{"formula": "Ti2AlSn", "sg": "P4/mmm", "xc": "r²SCAN", "electronic DOS at the Fermi energy [per eV per atom]": 0.59}
{"formula": "La2FeCo2", "sg": "Immm", "xc": "r²SCAN", "electronic DOS at the Fermi energy [per eV per atom]": 0.80}
{"formula": "TmRuGe", "sg": "Pnma", "xc": "r²SCAN", "electronic DOS at the Fermi energy [per eV per atom]": 0.74}
{"formula": "Rb3TlMn2Br9", "sg": "P-3m1", "xc": "r2SCAN+U+rVV10", "electronic DOS at the Fermi energy [per eV per atom]": 0.15}
{"formula": "Ti2MoRh", "sg": "P4/mmm", "xc": "r²SCAN", "electronic DOS at the Fermi energy [per eV per atom]": 0.61}
{"formula": "SrRhC2", "sg": "Amm2", "xc": "r²SCAN", "electronic DOS at the Fermi energy [per eV per atom]": 0.21}
{"formula": "Hf2Cr4Ge3C3", "sg": "C2/c", "xc": "r²SCAN", "electronic DOS at the Fermi energy [per eV per atom]": 0.47}
{"formula": "SrSc5Al3", "sg": "P6_3/mcm", "xc": "r²SCAN", "electronic DOS at the Fermi energy [per eV per atom]": 0.84}
{"formula": "CaCu5-type SrCu5", "sg": "P6/mmm", "xc": "r²SCAN", "electronic DOS at the Fermi energy [per eV per atom]": 0.47}
{"formula": "La2Pd2Cu", "sg": "Immm", "xc": "r²SCAN", "electronic DOS at the Fermi energy [per eV per atom]": 0.75}
{"formula": "Ta5Nb2W5", "sg": "C2/m", "xc": "r²SCAN", "electronic DOS at the Fermi energy [per eV per atom]": 0.81}
{"formula": "Sr5Zn5Ga2", "sg": "C2/m", "xc": "r²SCAN", "electronic DOS at the Fermi energy [per eV per atom]": 0.70}
{"formula": "KAgPuTeSe2", "sg": "P2_1/m", "xc": "r2SCAN+rVV10", "electronic DOS at the Fermi energy [per eV per atom]": 0.44}
{"formula": "Zr4Ni7Ge6", "sg": "Im-3m", "xc": "r²SCAN", "electronic DOS at the Fermi energy [per eV per atom]": 0.72}
{"formula": "Ni2AgZn9", "sg": "P4/mmm", "xc": "r²SCAN", "electronic DOS at the Fermi energy [per eV per atom]": 0.29}
{"formula": "TbMn6Sn6", "sg": "P6/mmm", "xc": "r²SCAN", "electronic DOS at the Fermi energy [per eV per atom]": 0.62}